DFT results

crystal, symmetry, theory, result
Cs2TlCd2Br7, #139, r2SCAN+rVV10, Cd-site Vzz -2.56 ×10²¹ V/m²; ηQ(Cd) 0.00
AuGaS2, #166, r2SCAN, Ga-site Vzz 0.58 ×10²¹ V/m²; ηQ(Ga) 0.00; magnitude of the Ga quadrupole coupling constant 2.40 MHz; frequency of the uppermost Ga NQR line 1.20 MHz; S-site Vzz 4.58 ×10²¹ V/m²; ηQ(S) 0.00
ZrGeSeS3, Cmc21, r2SCAN+rVV10, Zr-site Vzz -2.86 ×10²¹ V/m²; ηQ(Zr) 0.38; magnitude of the Zr quadrupole coupling constant 12.2 MHz; frequency of the uppermost Zr NQR line 3.55 MHz; Ge-site Vzz -13.8 ×10²¹ V/m²; ηQ(Ge) 0.05
FeHfTaO6, P42nm, r2SCAN+U, Ta-site Vzz -14.6 ×10²¹ V/m²; ηQ(Ta) 0.81; magnitude of the Ta quadrupole coupling constant 1123 MHz; frequency of the uppermost Ta NQR line 224 MHz
LaPt3Ge, #63, r2SCAN, Ge-site Vzz 6.48 ×10²¹ V/m²; ηQ(Ge) 0.59
LiRaZr2F11, #87, r2SCAN, Zr-site Vzz 7.35 ×10²¹ V/m²; ηQ(Zr) 0.20; magnitude of the Zr quadrupole coupling constant 31.3 MHz; frequency of the uppermost Zr NQR line 9.30 MHz
MgIrP, #14, r2SCAN, Mg-site Vzz 0.96 ×10²¹ V/m²; ηQ(Mg) 0.90; magnitude of the Mg quadrupole coupling constant 4.61 MHz; frequency of the uppermost Mg NQR line 1.24 MHz; P-site Vzz -4.07 ×10²¹ V/m²; ηQ(P) 0.74
C5H6ClN3, #14, r2SCAN+rVV10, Cl-site Vzz 33.7 ×10²¹ V/m²; ηQ(Cl) 0.16; magnitude of the Cl quadrupole coupling constant 66.7 MHz; frequency of the uppermost Cl NQR line 33.5 MHz
Fe4Ni15Sn, #123, r2SCAN, Sn-site Vzz 2.89 ×10²¹ V/m²; ηQ(Sn) 0.00
MgCdP2O7, C2, r2SCAN, Mg-site Vzz 0.44 ×10²¹ V/m²; ηQ(Mg) 0.45; magnitude of the Mg quadrupole coupling constant 2.12 MHz; frequency of the uppermost Mg NQR line 0.613 MHz; Cd-site Vzz 14.8 ×10²¹ V/m²; ηQ(Cd) 0.23
CdInIO6, P-31c, r2SCAN, I-site Vzz 2.45 ×10²¹ V/m²; ηQ(I) 0.00; magnitude of the I quadrupole coupling constant 40.8 MHz; frequency of the uppermost I NQR line 12.2 MHz; O-site Vzz 14.1 ×10²¹ V/m²; ηQ(O) 0.64
Tl2MgF8, C2/m, r2SCAN, Tl-site Vzz -18.5 ×10²¹ V/m²; ηQ(Tl) 0.75; Mg-site Vzz -1.28 ×10²¹ V/m²; ηQ(Mg) 0.53; magnitude of the Mg quadrupole coupling constant 6.17 MHz; frequency of the uppermost Mg NQR line 1.76 MHz
Hf2Mn3Si, #12, r2SCAN, Hf-site Vzz -7.88 ×10²¹ V/m²; ηQ(Hf) 0.23; magnitude of the Hf quadrupole coupling constant 642 MHz; frequency of the uppermost Hf NQR line 137 MHz; Si-site Vzz -1.45 ×10²¹ V/m²; ηQ(Si) 1
Ba4Ru3TaO12, #166, r2SCAN, Ta-site Vzz 5.66 ×10²¹ V/m²; ηQ(Ta) 0.29; magnitude of the Ta quadrupole coupling constant 434 MHz; frequency of the uppermost Ta NQR line 92.1 MHz
BaAu3Zn2, #63, r2SCAN, Ba-site Vzz 6.82 ×10²¹ V/m²; ηQ(Ba) 0.37; magnitude of the Ba quadrupole coupling constant 38.9 MHz; frequency of the uppermost Ba NQR line 19.9 MHz; Zn-site Vzz -2.03 ×10²¹ V/m²; ηQ(Zn) 0.14
Ag3BiSe3, #148, r2SCAN+rVV10, Ag-site Vzz -5.60 ×10²¹ V/m²; ηQ(Ag) 0.90; Bi-site Vzz 3.94 ×10²¹ V/m²; ηQ(Bi) 0.00; magnitude of the Bi quadrupole coupling constant 40.2 MHz; frequency of the uppermost Bi NQR line 6.71 MHz
Zn2AuGaTe4, #121, r2SCAN+rVV10, Zn-site Vzz 0.51 ×10²¹ V/m²; ηQ(Zn) 0.00; magnitude of the Zn quadrupole coupling constant 1.51 MHz; frequency of the uppermost Zn NQR line 0.454 MHz; Ga-site Vzz -0.89 ×10²¹ V/m²; ηQ(Ga) 0.00
Ti3Mn2Au, #123, r2SCAN, Mn-site Vzz 0.65 ×10²¹ V/m²; ηQ(Mn) 0.00; magnitude of the Mn quadrupole coupling constant 5.21 MHz; frequency of the uppermost Mn NQR line 1.56 MHz
Cu2As2O7, C2/c, r2SCAN, Cu-site Vzz -16.6 ×10²¹ V/m²; ηQ(Cu) 0.43; magnitude of the Cu quadrupole coupling constant 88.2 MHz; frequency of the uppermost Cu NQR line 45.4 MHz; As-site Vzz 11.9 ×10²¹ V/m²; ηQ(As) 0.38
Rb2PuO2Br4, C2/m, r2SCAN+U, Rb-site Vzz 0.35 ×10²¹ V/m²; ηQ(Rb) 0.89; magnitude of the Rb quadrupole coupling constant 1.12 MHz; frequency of the uppermost Rb NQR line 0.631 MHz; O-site Vzz 2.37 ×10²¹ V/m²; ηQ(O) 0.06
V4Rh4Ir5, #87, r2SCAN, V-site Vzz -0.76 ×10²¹ V/m²; ηQ(V) 0.55; magnitude of the V quadrupole coupling constant 0.960 MHz; frequency of the uppermost V NQR line 0.199 MHz; Rh-site Vzz -2.39 ×10²¹ V/m²; ηQ(Rh) 0.46
GaPO3S, #1, r2SCAN, Ga-site Vzz -4.62 ×10²¹ V/m²; ηQ(Ga) 0.60; magnitude of the Ga quadrupole coupling constant 19.1 MHz; frequency of the uppermost Ga NQR line 10.1 MHz; P-site Vzz 1.02 ×10²¹ V/m²; ηQ(P) 0.76
Ni3Zn2P, #166, r2SCAN, Ni-site Vzz 4.84 ×10²¹ V/m²; ηQ(Ni) 0.48; magnitude of the Ni quadrupole coupling constant 19.0 MHz; frequency of the uppermost Ni NQR line 9.83 MHz; Zn-site Vzz -5.12 ×10²¹ V/m²; ηQ(Zn) 0.00
La2Mg4CoPd, #38, r2SCAN, Co-site Vzz -4.49 ×10²¹ V/m²; ηQ(Co) 0.40; magnitude of the Co quadrupole coupling constant 45.6 MHz; frequency of the uppermost Co NQR line 9.62 MHz; Pd-site Vzz 13.1 ×10²¹ V/m²; ηQ(Pd) 0.51